crystal & symmetry & theory & magnetic moment per formula unit [μB] \\
\hline
tetragonal MnGe2 & I4/mcm & r2SCAN & 0.00 \\